ZrTiAl [P63/mmc] by PBEsol+DMFT at 600 K with a fixed double counting → proportion of states on the magnetic ions at the poorer edge of the DMFT band gap, defined as 0 if the gap is absent or set by a broad band 0.00 %, electronic heat capacity coefficient by DMFT 8.37 mJ/(mol K²)
NPdV2 [P63/mmc] by r2SCAN+DMFT at 600 K with a fixed double counting → proportion of states on the magnetic ions at the poorer edge of the DMFT band gap, defined as 0 if the gap is absent or set by a broad band 0.00 %, electronic heat capacity coefficient by DMFT 6.96 mJ/(mol K²)
CaGeNi3O8 [R-3m], double counting: following, bands: pbesol, kelvin: 600 by PBEsol+DMFT at 600 K → proportion of states on the magnetic ions at the poorer edge of the DMFT band gap, defined as 0 if the gap is absent or set by a broad band 0.00 %, electronic heat capacity coefficient by DMFT 68 mJ/(mol K²)
Zr2VMn3 [P63/mmc], double counting: fixed, bands: pbesol, kelvin: 600 by PBEsol+DMFT at 600 K with a fixed double counting → proportion of states on the magnetic ions at the poorer edge of the DMFT band gap, defined as 0 if the gap is absent or set by a broad band 0.00 %, electronic heat capacity coefficient by DMFT 46.8 mJ/(mol K²)
NbMn6Al6Si8 [C2] by PBEsol+DMFT at 600 K with a fixed double counting → proportion of states on the magnetic ions at the poorer edge of the DMFT band gap, defined as 0 if the gap is absent or set by a broad band 0.00 %, electronic heat capacity coefficient by DMFT 38 mJ/(mol K²)
Co2Pt3 [P-3m1], double counting: fixed, bands: r2scan, kelvin: 600 by r2SCAN+DMFT at 600 K with a fixed double counting → proportion of states on the magnetic ions at the poorer edge of the DMFT band gap, defined as 0 if the gap is absent or set by a broad band 0.00 %, electronic heat capacity coefficient by DMFT 91.0 mJ/(mol K²)
CaLa12Ni6 [Im-3] by r2SCAN+DMFT at 600 K with a fixed double counting → proportion of states on the magnetic ions at the poorer edge of the DMFT band gap, defined as 0 if the gap is absent or set by a broad band 0.00 %, electronic heat capacity coefficient by DMFT 59.7 mJ/(mol K²)
B4CoFe3Y4 [P-42m], double counting: fixed, bands: pbesol, kelvin: 600 by PBEsol+DMFT at 600 K with a fixed double counting → proportion of states on the magnetic ions at the poorer edge of the DMFT band gap, defined as 0 if the gap is absent or set by a broad band 0.00 %, electronic heat capacity coefficient by DMFT 59 mJ/(mol K²)
Er3Fe2Si3 [Cmcm] by r2SCAN+DMFT at 600 K with a fixed double counting (remark: 4f levels left out) → proportion of states on the magnetic ions at the poorer edge of the DMFT band gap, defined as 0 if the gap is absent or set by a broad band 0.00 %, electronic heat capacity coefficient by DMFT 12.88 mJ/(mol K²)
AlMn3Ti2 [P63/mmc], double counting: fixed, bands: pbesol, kelvin: 600 by PBEsol+DMFT at 600 K with a fixed double counting → proportion of states on the magnetic ions at the poorer edge of the DMFT band gap, defined as 0 if the gap is absent or set by a broad band 0.00 %, electronic heat capacity coefficient by DMFT 25.2 mJ/(mol K²)
Nb4FeP [P4/mcc], double counting: fixed, bands: pbesol, kelvin: 600 by PBEsol+DMFT at 600 K with a fixed double counting → proportion of states on the magnetic ions at the poorer edge of the DMFT band gap, defined as 0 if the gap is absent or set by a broad band 0.00 %, electronic heat capacity coefficient by DMFT 17.4 mJ/(mol K²)
V6NiGe [Pm-3], double counting: fixed, bands: r2scan, kelvin: 600 by r2SCAN+DMFT at 600 K with a fixed double counting → proportion of states on the magnetic ions at the poorer edge of the DMFT band gap, defined as 0 if the gap is absent or set by a broad band 0.00 %, electronic heat capacity coefficient by DMFT 51.2 mJ/(mol K²)
BaCu3Ni2 [Cmcm] by PBEsol+DMFT at 600 K with a fixed double counting → proportion of states on the magnetic ions at the poorer edge of the DMFT band gap, defined as 0 if the gap is absent or set by a broad band 0.00 %, electronic heat capacity coefficient by DMFT 14.52 mJ/(mol K²)
B3Cr2 [Cmcm] by PBEsol+DMFT at 600 K with a fixed double counting → proportion of states on the magnetic ions at the poorer edge of the DMFT band gap, defined as 0 if the gap is absent or set by a broad band 0.00 %, electronic heat capacity coefficient by DMFT 14.90 mJ/(mol K²)
dicobalt boride (Co2B) [I4/mcm], double counting: fixed, bands: pbesol, kelvin: 600 by PBEsol+DMFT at 600 K with a fixed double counting → proportion of states on the magnetic ions at the poorer edge of the DMFT band gap, defined as 0 if the gap is absent or set by a broad band 0.00 %, electronic heat capacity coefficient by DMFT 32.91 mJ/(mol K²); vs expt.: Co2B (I4/mcm): Sommerfeld coefficient 13.401 mJ/(mol K²)
CCo2Cr3Si [Fd-3m], double counting: fixed, bands: r2scan, kelvin: 600 by r2SCAN+DMFT at 600 K with a fixed double counting → proportion of states on the magnetic ions at the poorer edge of the DMFT band gap, defined as 0 if the gap is absent or set by a broad band 0.00 %, electronic heat capacity coefficient by DMFT 35 mJ/(mol K²)